{"formula": "orthorhombic BiSbSe₃", "sg": "Pnma", "case": "interstitial H, in the growth that favours it most", "xc": "r2SCAN+rVV10 with HSE06 band edges", "formation energy with Fermi level at valence band top (charge +1) [eV]": 0.28, "formation energy with Fermi level at valence band top (charge -1) [eV]": 2.42}
{"formula": "La₃Rh₇Pt₂", "sg": "R-3m", "xc": "r2SCAN", "plasma frequency [eV]": 3.12, "rms Fermi velocity [×10⁵ m/s]": 3.13, "resistivity times mean free path [×10⁻¹⁶ Ω m²]": 16.9, "lowest plasma frequency [eV]": 2.80, "highest plasma frequency [eV]": 3.27, "resistivity times mean free path along best axis [×10⁻¹⁶ Ω m²]": 16.0}
{"formula": "Na₄CrTi₃S₈", "sg": "R3m", "xc": "r2SCAN", "volume [Å³/atom]": 18.2}
{"formula": "BaTe₂", "sg": "Pnma", "case": "(001) slab, top layer Ba, then Te, from the bulk band edges", "xc": "r2SCAN+rVV10", "surface ionization energy [eV]": 4.02}
{"formula": "Nd2S3", "sg": "Pnma", "xc": "r2SCAN", "shear modulus [GPa]": 38.8, "Young's modulus [GPa]": 100, "Poisson ratio": 0.29, "density [g/cm³]": 5.35, "hydrostatic bulk modulus [GPa]": 79.6, "universal anisotropy index": 0.16, "experimental value": "density 5.46 g/cm³ (orthorhombic, 298 K)"}
{"formula": "Mg₂Cu₃Al", "sg": "P6₃/mmc", "xc": "r2SCAN", "bulk modulus [GPa]": 99}
{"formula": "UO₃", "sg": "P6/mmm", "xc": "PBEsol", "lowest optical phonon at the zone centre (negative if imaginary) [cm⁻¹]": -288.1, "onset of strong absorption (10 per μm) [eV]": 1.740, "reflectance at 589 nm [%]": 38.36, "refractive index at 589 nm": 3.952, "extinction coefficient at 589 nm": 1.059, "refractive index at 193 nm": 1.401}
{"formula": "β-Nb₃Br₈", "xc": "HSE06", "sizes of the largest moments within atomic spheres (Nb) [μB]": 0.18}
{"formula": "Ca2PdAs2", "sg": "C2/m", "xc": "r2SCAN", "nearest neighbours (Pd–As) [Å]": 2.49, "nearest neighbours (Ca–As) [Å]": 2.93}
{"formula": "Mo₂BC", "sg": "Cmcm", "xc": "r2SCAN", "remark": "Its bands change steeply within kT of the Fermi level, as in a semimetal, so the values depend strongly on where the functional puts the bands' edges", "phonon energy below which half of the resistivity at 77 K lies [meV]": 9.2}
{"formula": "Ti3Ni7", "sg": "P-1", "xc": "r2SCAN", "states at the Fermi level [per eV per atom]": 0.71}
{"formula": "Sc3Ge", "sg": "P42/n", "xc": "r2SCAN", "electrons per atom (filled shells, Sc 3d)": 1.8, "band centre from the Fermi level (filled shells, Sc 3d) [eV]": -1.19, "electrons per atom (filled shells, Ge 4s)": 1.4, "band centre from the Fermi level (filled shells, Ge 4s) [eV]": -8.71, "electrons per atom (filled shells, Ge 4p)": 3.5, "band centre from the Fermi level (filled shells, Ge 4p) [eV]": -2.51}